Computed values

With r2SCAN, we obtain for primitive tetragonal ErRh4B4 a unit cell volume of 207.2 Å³ and a number of atoms in the cell of 18.
With r2SCAN, we obtain for SnSiO4 in Imm2 a unit cell volume of 508.0 Å³, a number of formula units Z of 4 and a volume per atom of 21.17 Å³.
Calculations on AlGaO$_{6}$Sc$_{2}$ in #146 with PBE yield a unit cell volume (hexagonal axes) of 319.6 Å³ and a number of formula units Z of 3.
Calculations on Al$_{5}$Ti$_{3}$ in #47 with PBEsol yield a unit cell volume (Z = 1) of 125.2 Å³ and a volume per atom of 15.64 Å³.
Calculations on FeIr$_{2}$O$_{12}$Sr$_{6}$ in #12 with r2SCAN+U yield a unit cell volume of 579.6 Å³, a number of formula units Z of 2 and a volume per atom of 13.80 Å³.
With MS2, we obtain for V in #191 a unit cell volume (3 atoms) of 40.71 Å³.
With revPBE+D3, we obtain for L12 FePd3 in Pm-3m a unit cell volume (4 atoms) of 55.92 Å³.
Calculations on β-Ti with PBE yield a unit cell volume of 34.32 Å³, a number of atoms in the cell of 2 and a volume per atom of 17.16 Å³.
Calculations on Mo$_{2}$NbW$_{3}$ in #74 with SevenNet-l3i5 (machine-learned potential) yield a unit cell volume of 393.0 Å³ and a number of atoms in the cell of 24.
Calculations on K$_{3}$SSc$_{3}$Se$_{2}$Te$_{3}$ in #8 with PBEsol yield a unit cell volume (24 atoms) of 662.1 Å³.
Calculations on LaO$_{6}$Sr$_{2}$Ta in #12 with r2SCAN+D3(BJ) yield a unit cell volume of 300.9 Å³ and a number of formula units Z of 2.
With r2SCAN, we obtain for Ga$_{3}$NTa$_{5}$ in #193 a unit cell volume of 269.1 Å³, a number of atoms in the cell of 18 and a volume per atom of 14.95 Å³.
Calculations on Al$_{3}$As$_{2}$P in #44 with r2SCAN yield a unit cell volume of 264.8 Å³ and a number of atoms in the cell of 12.
Calculations on La4SnTe3 in I4/mmm with r2SCAN yield a unit cell volume (16 atoms) of 556.0 Å³.
With PBE, we obtain for O$_{4}$SiTi in #65 a unit cell volume of 112.3 Å³ and a number of atoms in the cell of 12.
Calculations on Br$_{6}$CrCsHg in #149 with r2SCAN+U+rVV10 yield a unit cell volume (Z = 1) of 330.5 Å³.
With r2SCAN, we obtain for Be$_{5}$N$_{4}$Zn in #160 a unit cell volume (hexagonal axes) of 223.8 Å³ and a number of atoms in the cell of 30.
With HSE06, we obtain for ZrTiAu in I4mm a unit cell volume of 113.8 Å³ and a number of formula units Z of 2.
With revM06, we obtain for rock-salt YN in Fm-3m a unit cell volume of 117.6 Å³ and a number of atoms in the cell of 8.
With r2SCAN, we obtain for SSiY$_{2}$ in #141 a unit cell volume of 372.5 Å³, a number of formula units Z of 4 and a volume per atom of 23.28 Å³.
Calculations on CCr$_{2}$Hf$_{2}$Si$_{2}$ in #12 with r2SCAN yield a unit cell volume of 196.1 Å³ and a number of atoms in the cell of 14.
Calculations on AgLi$_{2}$Sn in #216 with AM05 yield a unit cell volume (Z = 4) of 273.5 Å³ and a volume per atom of 17.09 Å³.
Calculations on As2O2Te in I4/mmm with HISS yield a unit cell volume of 153.5 Å³, a number of formula units Z of 2 and a volume per atom of 15.35 Å³.
With r2SCAN+rVV10, we obtain for CN$_{4}$Th$_{2}$ in #12 a unit cell volume (14 atoms) of 270.1 Å³.
Calculations on AlCo$_{2}$GeSi in #8 with r2SCAN yield a unit cell volume of 125.8 Å³ and a number of formula units Z of 2.
Calculations on Nb$_{3}$Ru in #225 with CHGNet 0.3.0 (machine-learned potential) yield a unit cell volume of 271.6 Å³, a number of formula units Z of 4 and a volume per atom of 16.98 Å³.
Calculations on CrRh$_{5}$ in #38 with r2SCAN+rVV10 yield a unit cell volume (12 atoms) of 158.4 Å³.
With PBEsol, we obtain for ordered Hg$_{0.5}$Cd$_{0.5}$Se$_{0.5}$Te$_{0.5}$ in #123 a unit cell volume (4 atoms) of 99.22 Å³.
Calculations on Hf$_{3}$N$_{8}$Si$_{3}$ in #146 with PBEsol yield a unit cell volume (hexagonal axes) of 481.6 Å³ and a number of atoms in the cell of 42.
With SevenNet-0 (machine-learned potential), we obtain for TiTaC2 in P4/mmm a unit cell volume of 43.05 Å³ and a number of atoms in the cell of 4.
With SevenNet-0 (machine-learned potential), we obtain for F$_{6}$NaRu in #5 a unit cell volume (Z = 2) of 249.7 Å³.
Calculations on Ba$_{3}$Fe$_{2}$S$_{6}$ in #139 with r2SCAN (remark: not the ground state) yield a unit cell volume (Z = 2) of 560.6 Å³.